First-principles data

B4CrMn (P6/mmm, no. 191)
functional: r2SCAN
volume scaling exponent of the magnetic moment: 1.35
bulk modulus B: 200 GPa

WTeS on Mo0.5W0.5Te2
functional: r²SCAN+rVV10
binding energy per unit area: 17.8 meV/Å^2
separation between the two sheets: 3.60 Å
interface dipole barrier: 0.133 eV

C4H8Li2O8 (P-1, no. 2), hole-type charge carriers
functional: r²SCAN + spin-orbit coupling
thermoelectric power (TEP) at room temperature with doping of 1e+18 per cubic centimetre: 749 μV K⁻¹
thermoelectric power (TEP) at room temperature with doping of 1e+19 per cubic centimetre: 551 μV K⁻¹
thermoelectric power (TEP) at room temperature with doping of 1e+20 per cubic centimetre: 352 μV K⁻¹
thermoelectric power (TEP) at room temperature with doping of 1e+21 per cubic centimetre: 146 μV K⁻¹

YRu3B2 (P6/mmm)
functional: r2SCAN
incompressibility: 236 GPa

F6LiRe (R-3, no. 148)
functional: HSE06
theoretical direct gap Eg^dir: 2.00 eV

As2Ba3Cu4Mn2Te4 (I4/mmm, no. 139), (109) face
functional: r²SCAN+rVV10
specific surface energy: 0.53 J/m²

HfWZn4 (F-43m, no. 216)
functional: r2SCAN
real part ε1 of the complex permittivity for 633 nm light: 7.7
ε2 at 633 nm: 18

Sr2Pt4Sn3As (P-4m2)
functional: r2SCAN
avg. Bader charge (Sr): 1.45 e
avg. Bader charge (Pt): -1.12 e
avg. Bader charge (Sn): 0.57 e
avg. Bader charge (As): -0.14 e

ScAl2 (P6/mmm)
functional: HSE06
near-Fermi-level density of states (DOS, window half-width ≈ 0.2 eV): 0.306 states/eV per atom
average Fermi velocity: 6.284 10⁵ m/s

HfSe (P63/mmc, no. 194)
functional: r2SCAN
plasma frequency ωp: 3.56 eV
square root of the mean-square Fermi velocity: 5.84 ×10⁵ m/s
ρ0 × λ: 25.7 ×10⁻¹⁶ Ω m²
minimum plasma frequency: 3.53 eV
plasma frequency along the direction where it is highest: 3.61 eV
product of bulk resistivity and mean free path (ρ0λ) along the optimal axis: 24.3 ×10⁻¹⁶ Ω m²

V3Rh2Ir3 (Immm)
functional: r2SCAN
net spin moment μS from a spin-orbit calculation: 1.61 μB per formula unit

BrClEu (Pnma, no. 62)
functional: r²SCAN+rVV10 shifted to the HSE06 gap
threshold energy for direct absorption of 1 per micrometer: 3.39 eV
theoretical optical absorption onset relative to Eg: 0.13 eV
threshold energy for direct absorption of 10 per micrometer: 4.44 eV
optical absorption coefficient for vertical transitions at a wavelength of 589 nm: 0.00 per μm
maximum theoretical PV efficiency for a 0.5-micrometer-thick absorber (direct absorption only): 1.7 %

CdGeTe4Tl2 (I-42m, no. 121)
functional: G0W0 with spin-orbit coupling
theoretical band gap Eg: 0.85 eV

SrGe2 (Pnma)
functional: r2SCAN
C11: 48.2 GPa
C12: 24.8 GPa
C13: 27.0 GPa
C22: 72.0 GPa
C23: 20.2 GPa
C33: 65.9 GPa

Sr3ZnIn (Cmcm)
functional: r2SCAN
Tc (μ* = 0.10): 0.00 K
Tc (μ* = 0.16): 0.00 K

Ag5Ba (P6/mmm, no. 191)
functional: r2SCAN
resistivity–mean free path product along the worst axis: 21.5 ×10⁻¹⁶ Ω m²